DFT results

compound	space group	functional	result
C$_{22}$H$_{20}$N$_6$NiS$_4$	#2	r2SCAN+rVV10	n-type DOS effective mass 4.9 m0; effective DOS N$_c$ (T = 300 K) 2.7e+20 cm^-3; energy offset of the second conduction band from the first 0.05 eV; effective mass of a hole (m*$_h$) 23 m0; m$_h$* (DOS) 9.4 m0; 300 K effective density of valence-band states N$_V$ 7.2e+20 cm^-3
Ba5PtAs2O	Cmc21	r2SCAN+rVV10	n-type DOS effective mass 3.5 m0; effective DOS N$_c$ (T = 300 K) 1.6e+20 cm^-3; energy offset of the second conduction band from the first 0.00 eV; effective mass of a hole (m*$_h$) 0.82 m0; m$_h$* (DOS) 1.3 m0; 300 K effective density of valence-band states N$_V$ 3.7e+19 cm^-3
Ca2GaAlO5	Ima2	DFT-r2SCAN	n-type DOS effective mass 0.46 m0; effective DOS N$_c$ (T = 300 K) 7.9e+18 cm^-3; energy offset of the second conduction band from the first 2.30 eV; effective mass of a hole (m*$_h$) 1.4 m0; m$_h$* (DOS) 3.0 m0; 300 K effective density of valence-band states N$_V$ 1.3e+20 cm^-3
F12 Mn3 Sr1 Tl4	#229	r2SCAN+U	n-type DOS effective mass 0.55 m0; effective DOS N$_c$ (T = 300 K) 1e+19 cm^-3; CB1–CB2 separation within the CBM spin channel 0.14 eV; effective mass of a hole (m*$_h$) 5.0 m0; m$_h$* (DOS) 11 m0; 300 K effective density of valence-band states N$_V$ 8.9e+20 cm^-3